Within r2SCAN+rVV10, triclinic C30H28N2NiS4 (P-1) is found to have an energy separation between the two highest valence bands of 0.04 eV. Within r2SCAN+rVV10, orthorhombic Ba2H2O (Ibam) is found to have an energy separation between the two highest valence bands of 0.06 eV.